formula & space group & theory & remark & result \\
\hline
GeSiO3 & R-3, #148 & LDA & doubtful: it relaxed to a cell whose proportions differ from the given one's by over 8% & unit cell volume (hexagonal axes) 344.4 Å³; number of formula units Z 6 \\
Na3SbO4 & P2/c & r2SCAN+rVV10 & - & volume of the conventional unit cell 191.4 Å³; number of atoms in the cell 16 \\
TiAuB & Cmcm, #63 & PET-OMAD-S (machine-learned potential) & - & cell volume (12 atoms) 147.7 Å³ \\
InAl3Sb4 & I-42m, #121 & GGA-PBEsol & - & volume of the unit cell 485.1 Å³; number of formula units Z 2 \\